Calculated properties

r2SCAN meta-GGA run on tetragonal CeGd4N5 [I4/m, no. 87] finished: nearest-neighbour bond length d(Ce–N) = 2.47 Å, nearest-neighbour bond length d(Gd–N) = 2.47 Å
r2SCAN meta-GGA run on tetragonal Sc2Co [I4/mcm, no. 140] finished: nearest-neighbour bond length d(Sc–Co) = 2.71 Å
r2SCAN+U run on Cs2Cu3CoF10 [P-1] finished: nearest-neighbour bond length d(Cu–F) = 1.86 Å, nearest-neighbour bond length d(Co–F) = 2.01 Å, nearest-neighbour bond length d(Cs–F) = 2.88 Å
r2SCAN meta-GGA run on Ag5AuSn [C2/c] finished: minimum Ag–Ag interatomic distance = 2.77 Å, nearest-neighbour bond length d(Ag–Au) = 2.78 Å, nearest-neighbour bond length d(Ag–Sn) = 2.84 Å
r2SCAN meta-GGA run on tetragonal La2MgIr2 [P4/mbm, no. 127] finished: nearest-neighbour bond length d(La–Ir) = 2.88 Å, nearest-neighbour bond length d(Mg–Ir) = 2.97 Å
r2SCAN meta-GGA run on monoclinic Y4Rh2In5 [P2/m, no. 10] finished: nearest-neighbour bond length d(Y–Rh) = 2.76 Å, nearest-neighbour bond length d(Rh–In) = 2.87 Å, minimum In–In interatomic distance = 2.98 Å
r2SCAN+rVV10 run on triclinic C18H14N4O2S [P-1, no. 2] finished: nearest-neighbour bond length d(C–H) = 1.08 Å, nearest-neighbour bond length d(O–N) = 1.23 Å, nearest-neighbour bond length d(C–N) = 1.33 Å, minimum C–C interatomic distance = 1.38 Å, nearest-neighbour bond length d(C–S) = 1.77 Å
r2SCAN meta-GGA run on monoclinic BaMnSi2S6 [C2/c, no. 15] finished: nearest-neighbour bond length d(Si–S) = 2.08 Å, nearest-neighbour bond length d(Mn–S) = 2.56 Å, nearest-neighbour bond length d(Ba–S) = 3.13 Å
r2SCAN meta-GGA run on orthorhombic LiLaNp2O8 [Cmmm, no. 65] finished: nearest-neighbour bond length d(Np–O) = 1.92 Å, nearest-neighbour bond length d(Li–O) = 2.23 Å, nearest-neighbour bond length d(La–O) = 2.40 Å
r2SCAN meta-GGA run on tetragonal Y2AgAu3Zn4 [P-4m2, no. 115] finished: nearest-neighbour bond length d(Au–Zn) = 2.51 Å, nearest-neighbour bond length d(Ag–Zn) = 2.60 Å, nearest-neighbour bond length d(Y–Au) = 3.11 Å
r2SCAN meta-GGA run on orthorhombic Cd2GeO4 [Fddd, no. 70] finished: nearest-neighbour bond length d(Ge–O) = 1.76 Å, nearest-neighbour bond length d(Cd–O) = 2.20 Å
r2SCAN+U run on BiFeF6 [R-3] finished: nearest-neighbour bond length d(Fe–F) = 1.94 Å, nearest-neighbour bond length d(Bi–F) = 2.27 Å
r2SCAN+rVV10 run on Rb4Nb2OS10 [Pca21] finished: nearest-neighbour bond length d(Nb–O) = 1.76 Å, minimum S–S interatomic distance = 2.07 Å, nearest-neighbour bond length d(Nb–S) = 2.25 Å, nearest-neighbour bond length d(Rb–O) = 2.78 Å, nearest-neighbour bond length d(Rb–S) = 3.18 Å
r2SCAN meta-GGA run on La2ScIr4As3 [P-4m2] finished: nearest-neighbour bond length d(Ir–As) = 2.46 Å, nearest-neighbour bond length d(Sc–Ir) = 2.65 Å, nearest-neighbour bond length d(La–As) = 3.17 Å
r2SCAN meta-GGA run on cubic HfTi3CN3 [Pm-3m, no. 221] finished: nearest-neighbour bond length d(Hf–N) = 2.17 Å, nearest-neighbour bond length d(Ti–C) = 2.17 Å
r2SCAN meta-GGA run on Sc2WRuC3 [Cm] finished: nearest-neighbour bond length d(Ru–C) = 1.99 Å, nearest-neighbour bond length d(W–C) = 1.99 Å, nearest-neighbour bond length d(Sc–C) = 2.27 Å
r2SCAN+rVV10 run on monoclinic C12H17NO7 [C2, no. 5] finished: nearest-neighbour bond length d(H–N) = 1.02 Å, nearest-neighbour bond length d(C–H) = 1.09 Å, nearest-neighbour bond length d(C–O) = 1.21 Å
r2SCAN meta-GGA run on VP [Pnma] finished: nearest-neighbour bond length d(V–P) = 2.36 Å
r2SCAN meta-GGA run on orthorhombic CaIn [Cmmm, no. 65] finished: minimum In–In interatomic distance = 3.13 Å, nearest-neighbour bond length d(Ca–In) = 3.33 Å
r2SCAN+rVV10 run on K4Y3UTe8 [R-3m] finished: nearest-neighbour bond length d(Y–Te) = 3.10 Å, nearest-neighbour bond length d(U–Te) = 3.17 Å, nearest-neighbour bond length d(K–Te) = 3.44 Å
r2SCAN meta-GGA run on La6RhPd3 [P21/c] finished: nearest-neighbour bond length d(La–Rh) = 2.78 Å, nearest-neighbour bond length d(La–Pd) = 2.88 Å
r2SCAN+rVV10 run on monoclinic Sr6As2PN [P21/c, no. 14] finished: nearest-neighbour bond length d(Sr–N) = 2.62 Å, nearest-neighbour bond length d(Sr–P) = 2.93 Å, nearest-neighbour bond length d(Sr–As) = 3.12 Å
r2SCAN+rVV10 run on KPuSn2Cl8 [P-1] finished: nearest-neighbour bond length d(Sn–Cl) = 2.53 Å, nearest-neighbour bond length d(Pu–Cl) = 2.72 Å, nearest-neighbour bond length d(K–Cl) = 3.04 Å
r2SCAN meta-GGA run on monoclinic Tl2AlCr2Se6 [C2/m, no. 12] finished: nearest-neighbour bond length d(Cr–Se) = 2.53 Å, nearest-neighbour bond length d(Al–Se) = 2.54 Å, nearest-neighbour bond length d(Tl–Se) = 3.18 Å
r2SCAN meta-GGA run on orthorhombic CeY3N4 [Cmmm, no. 65] finished: nearest-neighbour bond length d(Y–N) = 2.46 Å, nearest-neighbour bond length d(Ce–N) = 2.47 Å
r2SCAN meta-GGA run on Ba2CuSi3 [Fmmm] finished: nearest-neighbour bond length d(Cu–Si) = 2.40 Å, minimum Si–Si interatomic distance = 2.40 Å, nearest-neighbour bond length d(Ba–Si) = 3.43 Å, nearest-neighbour bond length d(Ba–Cu) = 3.48 Å
r2SCAN+U run on triclinic Na2CeNiF8 [P-1, no. 2] finished: nearest-neighbour bond length d(Ni–F) = 1.96 Å, nearest-neighbour bond length d(Ce–F) = 2.16 Å, nearest-neighbour bond length d(Na–F) = 2.26 Å
r2SCAN+rVV10 run on tetragonal SrZnBr4 [I41/a, no. 88] finished: nearest-neighbour bond length d(Zn–Br) = 2.42 Å, nearest-neighbour bond length d(Sr–Br) = 3.11 Å
r2SCAN+rVV10 run on monoclinic AgAl5Po8 [C2, no. 5] finished: nearest-neighbour bond length d(Al–Po) = 2.67 Å, nearest-neighbour bond length d(Ag–Po) = 2.83 Å
r2SCAN meta-GGA run on cubic Zr4Zn2N [Fd-3m, no. 227] finished: nearest-neighbour bond length d(Zr–N) = 2.31 Å, nearest-neighbour bond length d(Zr–Zn) = 2.73 Å
r2SCAN+rVV10 run on orthorhombic BaTeS3 [Pnma, no. 62] finished: nearest-neighbour bond length d(Te–S) = 2.37 Å, nearest-neighbour bond length d(Ba–S) = 3.27 Å
r2SCAN+U run on Na2LiNpCl8 [P2/m] finished: nearest-neighbour bond length d(Li–Cl) = 2.30 Å, nearest-neighbour bond length d(Np–Cl) = 2.52 Å, nearest-neighbour bond length d(Na–Cl) = 2.66 Å